DFT results

| Formula | Symmetry | Case | Method | Result |
|---|---|---|---|---|
| Ta4Mn(1 1 0) surface | #87 | 10.2 Å thick layer | MACE-MPA-0 (machine-learned potential) | γ_surf 2.4 J/m^2 |
| IrGa/InAs(100) Schottky junction | - | - | DFT-r2SCAN | energy per unit interface area 0.80 J/m^2 |